Computed values

## monoclinic La4AsN2Te2 (C2/m)
r2SCAN+rVV10 results
K/μ: 1.92
vl: 3.83 km s⁻¹
shear sound velocity: 2.13 km s⁻¹
average sound velocity: 2.37 km s⁻¹
Debye temperature TD: 234 K
glass limit of κ_lat: 0.50 W/m·K

## triclinic La2(HPO3)3·2H2O (P-1)
r²SCAN results
stiffness coefficient c44: 28.5 GPa
stiffness coefficient c55: 23.4 GPa
stiffness coefficient c66: 18.7 GPa
stiffness coefficient c14: -4.3 GPa
stiffness coefficient c15: -11.9 GPa
stiffness coefficient c16: -2.0 GPa

## orthorhombic Sc4GaO (Cmcm)
r²SCAN results
volume-specific absorption cross-section σ_abs/V of a small sphere in H₂O (400–700 nm): 17 μm²/μm³
volume-specific absorption cross-section σ_abs/V of a small sphere in H₂O (700–1350 nm): 5.5 μm²/μm³

## Ta10Au (I4/mmm)
r²SCAN results
ΔEf: 0.0 eV per atom

## SrInAs (P3m1)
r2SCAN+rVV10 results
electron effective mass m*: 0.31 mₑ

## brannerite-type ZnV2O6, Vac_V, in the growth that favours it most
r2SCAN with HSE06 band edges results
remark: further charges may be stable
ΔEf(q = +1) with the Fermi energy at the VBM: 4.39 eV
ΔEf(q = 0) with the Fermi energy at the VBM: 5.65 eV
ΔEf(q = -1) with the Fermi energy at the VBM: 7.10 eV
ΔEf(q = -2) with the Fermi energy at the VBM: 9.91 eV
ΔEf(q = -3) with the Fermi energy at the VBM: 12.91 eV
ΔEf(q = -4) with the Fermi energy at the VBM: 14.87 eV

## Zr–Ti–O glass (16.7 at.% Zr, 16.7 at.% Ti and 66.7 at.% O)
r2SCAN+rVV10 results
remark: a learned potential made the glass; this method failed its lab check; its conductivities tend to be low
thermal conductivity (Allen-Feldman, 300 K): 1.10 W/m·K
thermal diffusivity at room temperature: 0.424 mm²/s

## cubic Lu3Al5O12 (Ia-3d)
r²SCAN results
highest infrared-active longitudinal optical mode frequency: 869 1/cm

## zircon-type HfSiO4, Si_Hf
HSE results
remark: the host may rearrange around Si_Hf(+2)
defect magnetic moment μ in the q = +2 state: 2 μ_B

## monoclinic La2SiP4 (P2_1/m)
r²SCAN results
CIELAB lightness L*: 64
CIE 1976 a* coordinate: 1
CIELAB b*: -5
C* (CIELAB color): 6

## orthorhombic KGd2CuSe4 (Cmcm)
r2SCAN+rVV10 results
magnetization M: 0.0 μB per atom

## indium(101)/sodium chloride (110) stack
r2SCAN+rVV10 results
remark: this method failed a lab check: a work of adhesion's change between two substrates
separation work: 0.33 J/m2
work of adhesion (capped at twice the metal surface energy): 0.33 J/m2
wetting angle: 111 °